DFT results

Formula	Space group	System	Functional	Remark	Result
SrBi₂PbO₆	R3	-	AM05	doubtful	mean electron mass 3.21 electron masses
Mg₂NiP₂	Pmc2₁	-	r2SCAN+rVV10	-	energy of formation -0.56 eV per atom
SrMg₂AuZn	I4mm	-	r²SCAN	-	shear modulus 20.0 GPa; Young's modulus 52.5 GPa; Poisson ratio 0.32; density 5.57 g/cm³; hydrostatic bulk modulus 47.1 GPa; universal anisotropy index 0.59
PdCoO₂ delafossite	-	substitutional tellurium impurity at the cobalt site, 1 of 7 replaced	HSE06	-	density of states within about 0.4 eV of the Fermi level 0.160 states/eV per atom
Sr₃GaN₃	P6₃/m	substitutional lithium impurity at the strontium site	r2SCAN with HSE06 band edges	-	zero phonon line (electron capture at charge 0) 0.83 eV; relaxation energy (electron capture at charge 0) 0.30 eV; mean phonon energy (electron capture at charge 0) 44 meV; lower bound on the Huang Rhys factor (electron capture at charge 0) 6.9; classical barrier to nonradiative capture (electron capture at charge 0) 0.23 eV; emission peak if radiative (electron capture at charge 0) 0.52 eV
Cr3Si-type Mo₃Al	-	biaxially strained by +0.75% in the (111) plane	r²SCAN	-	energy relative to the unstrained cell 2.013 meV/atom; mean in-plane stress, positive in tension 2.983 GPa
SrLaTa2O3N3	P1	(1-11) surface	r²SCAN	-	surface energy 1.51 J/m²
NaNbO₃/NaSbO₃ heterojunction (substrate: NaNbO₃(001))	-	-	a dielectric-dependent hybrid + spin-orbit coupling	-	hole barrier from the first layer into the second 0.619 eV; computed first layer's gap 3.53 eV; computed second layer's gap 3.48 eV
GeSi₃O₈	C2	-	r²SCAN	-	net moment 0.00 μB per atom
Ga₂AsP (100) [P4̄m2] [zincblende (110)]/AlP (110) [F4̄3m] interface	-	-	HSE06	not checked against measurements	valence offset (film less substrate) 0.95 eV; conduction offset (film less substrate) 0.46 eV
NH4BH4	Pma2	-	r2SCAN+rVV10	-	electrons per atom (filled shells, N 2p) 4.2; band centre from the valence band top (filled shells, N 2p) -7.63 eV; electrons per atom (filled shells, H 1s) 0.7; band centre from the valence band top (filled shells, H 1s) -4.04 eV; electrons per atom (filled shells, B 2p) 2.9; band centre from the valence band top (filled shells, B 2p) -1.05 eV
RuAsSe	P2₁	substitutional fluorine impurity at the selenium site, 2a site at (0.35, 0.88, 0.88)	r2SCAN with HSE06 band edges	-	zero phonon line (hole capture at charge 0) 0.87 eV; relaxation energy (hole capture at charge 0) 0.28 eV; mean phonon energy (hole capture at charge 0) 15 meV; lower bound on the Huang Rhys factor (hole capture at charge 0) 19.4; classical barrier to nonradiative capture (hole capture at charge 0) 0.31 eV; emission peak if radiative (hole capture at charge 0) 0.59 eV